First-principles data

formula, symmetry, theory, result
InScB2S6, "R-3, no. 148", revTPSS, "unit cell volume (hexagonal axes, 30 atoms) 583.4 Å³; volume per atom 19.45 Å³"
Bi4S2SeTe3, "Imm2, no. 44", BEEF-vdW, unit cell volume 648.2 Å³; number of atoms in the cell 20
LiPr2Ir2, Immm, DFT-PBEsol, unit cell volume 209.8 Å³; number of atoms in the cell 10
Zn2SSe, "P-4m2, no. 115", DFT-PBEsol, unit cell volume (4 atoms) 83.14 Å³; volume per atom 20.78 Å³
Au5VO4, I-4, r2SCAN+U, unit cell volume (Z = 2) 325.6 Å³
TiSSe, "C2/m, no. 12", PBE+D3(BJ), unit cell volume 232.6 Å³; number of formula units Z 4; volume per atom 19.39 Å³
silicon ditelluride (SiTe2), "P21/c, no. 14", DFT-r2SCAN, unit cell volume (Z = 4) 431.8 Å³
Ag4SnSiS6, "Cm, no. 8", DFT-PBEsol, unit cell volume (24 atoms) 528.3 Å³
ZrSnS3Se, "Pmn21, no. 31", HSE06+D3, unit cell volume (Z = 2) 294.0 Å³
K2NiF5, "P212121, no. 19", r2SCAN+U, unit cell volume (32 atoms) 455.4 Å³
BaSrAuAs, "F-43m, no. 216", TM, unit cell volume 462.3 Å³; number of atoms in the cell 16; volume per atom 28.89 Å³
Pt2Au2Cu3, "P-1, no. 2", MACE-MPA-0 (machine-learned potential), unit cell volume (Z = 1) 104.5 Å³; volume per atom 14.93 Å³
Ga3InO6, Cm, GFN1-xTB (tight binding), unit cell volume 237.1 Å³; number of formula units Z 2
barium iron niobate (Ba2FeNbO6), "Fm-3m, no. 225", DFT-r2SCAN, unit cell volume 534.7 Å³; number of atoms in the cell 40
SnGe2SiO8, "Pm, no. 6", MACE-MPA-0+D3(BJ) (machine-learned potential), unit cell volume 117.7 Å³; number of atoms in the cell 12
HfWFe2, "P4/mmm, no. 123", DFT-PBEsol, unit cell volume (4 atoms) 56.11 Å³